Computed values

With hybrid DFT (HSE06), we obtain for barium nickel fluoride (BaNiF4) (Cmc21, #36) a calculated bandgap energy of 6.2 eV.